Simulation summary

When Gd3MgN (Pm-3m) is calculated with r²SCAN+rVV10, the cell volume is 118.5 Å³ and the number of formula units Z is 1.

When tetragonal HfZr3O8 (P-42m, #111) is calculated with PBEsol, the cell volume is 131.8 Å³ and the number of formula units Z is 1.

When tetragonal KOH·2H2O (P4mm, #99) is calculated with PBEsol, the cell volume is 81.63 Å³ and the number of atoms in the cell is 9.

When hexagonal SnSeTe (P6_3mc, #186) is calculated with rev-vdW-DF2, the cell volume is 169.2 Å³ and the number of atoms in the cell is 6.

We ran SevenNet-0 (machine-learned potential) on ψ-Au3In2 and found that its cell volume (5 atoms) is 111.6 Å³.

We ran PET-OMat-S (machine-learned potential) on rhombohedral Ti2Ru4PtAl3 (R3m, #160) and found that its cell volume (hexagonal axes, 30 atoms) is 423.4 Å³ and its volume per atom is 14.11 Å³.

When GdO (F-43m) is calculated with PBE (remark: not the ground state), the cell volume (8 atoms) is 156.5 Å³ and the volume per atom is 19.56 Å³.

We ran r2SCAN on Os12Ir5B17 (P-6m2) and found that its cell volume (34 atoms) is 353.9 Å³.

When orthorhombic Ga2PSb (Pmc2_1, #26) is calculated with BEEF-vdW, the cell volume is 203.5 Å³ and the number of formula units Z is 2.

When SnSi2 (P3m1) is calculated with rev-vdW-DF2, the cell volume (12 atoms) is 304.9 Å³ and the volume per atom is 25.40 Å³.

When rhombohedral PbSnS2 (R-3m, #166) is calculated with PBE, the cell volume (hexagonal axes) is 312.6 Å³, the number of formula units Z is 3 and the volume per atom is 26.05 Å³.

When orthorhombic TaNbP2 (Pmma, #51) is calculated with r²SCAN+SOC, the cell volume is 128.7 Å³ and the number of formula units Z is 2.

When rhombohedral MoBiF6 (R-3, #148) is calculated with PBEsol, the cell volume (hexagonal axes, Z = 3) is 400.0 Å³ and the volume per atom is 16.67 Å³.

When tetragonal ThZnSbN (P4/nmm, #129) is calculated with r2SCAN, the cell volume is 169.7 Å³ and the number of atoms in the cell is 8.

When orthorhombic C5H3BrO2 (Pna2_1, #33) is calculated with r²SCAN+rVV10, the cell volume (Z = 4) is 525.8 Å³ and the volume per atom is 11.95 Å³.

When tetragonal Fe7Sn (I4/mmm, #139) is calculated with PBEsol, the cell volume (16 atoms) is 192.6 Å³ and the volume per atom is 12.04 Å³.

When cubic silver metaniobate is calculated with r2SCAN, the cell volume is 63.79 Å³, the number of atoms in the cell is 5 and the volume per atom is 12.76 Å³.

We ran r2SCAN on cubic TlUO3 (Pm-3m, #221) and found that its cell volume is 81.15 Å³ and its number of formula units Z is 1.

We ran HSE06 on monoclinic NbVMo4 (P2_1/m, #11) and found that its cell volume is 183.7 Å³ and its number of formula units Z is 2.

We ran HSE06 on cubic MgPt6Pd (Fm-3m, #225) and found that its cell volume (Z = 4) is 481.3 Å³.

We ran LDA on trigonal TiNbCrN3 (P-3m1, #164) and found that its cell volume (12 atoms) is 111.9 Å³.

When AgGaSe2O8 (C2/m) is calculated with r2SCAN, the cell volume (Z = 2) is 319.7 Å³.

When trigonal Zr2MoCN2 (P3m1, #156) is calculated with PET-MAD-S 1.6 (machine-learned potential), the cell volume is 70.13 Å³ and the number of formula units Z is 1.

When MgCuGe2O4 (Pm) is calculated with PBE, the cell volume (Z = 1) is 133.4 Å³ and the volume per atom is 16.68 Å³.